Calculated properties

InGaAlN3 (Cmc21, orthorhombic) by r2SCAN -> unit cell volume (Z = 4) 295.4 Å³
Ba2Y(CO3)2F3 (Pbcn, orthorhombic) by r2SCAN -> unit cell volume 777.8 Å³, number of atoms in the cell 56
AgFeCl3 (Cmcm, orthorhombic) by r2SCAN -> unit cell volume (Z = 4) 402.4 Å³
CdSc3N (Pm-3m, cubic) by r2SCAN -> unit cell volume 88.39 Å³, number of atoms in the cell 5
NbRh2Pd2 (Cmcm, orthorhombic) by r2SCAN -> unit cell volume 296.4 Å³, number of formula units Z 4
NbFe6Ge4Si2 (P6/mmm, hexagonal) by HSE06 (remark: doubtful: this method may have relaxed the cell to another structure than the given one) -> unit cell volume (Z = 1) 179.6 Å³
Hf4AgIn (Cmmm, orthorhombic) by r2SCAN -> unit cell volume (Z = 2) 254.0 Å³, volume per atom 21.17 Å³
NiBeP (Pnma, orthorhombic) by r2SCAN -> unit cell volume (12 atoms) 133.1 Å³
ScHfSn (P63/mmc, hexagonal) by r2SCAN -> unit cell volume (Z = 2) 129.8 Å³, volume per atom 21.63 Å³
Tm2Si2O7 (C2/m, monoclinic) by r2SCAN -> unit cell volume 276.1 Å³, number of formula units Z 2, volume per atom 12.55 Å³
chalcopyrite CuInSe2 (I-42d) by r2SCAN+rVV10 -> unit cell volume 387.4 Å³, number of formula units Z 4
RbFeCl3 (Pm-3m, cubic) by PBEsol -> unit cell volume (Z = 1) 114.2 Å³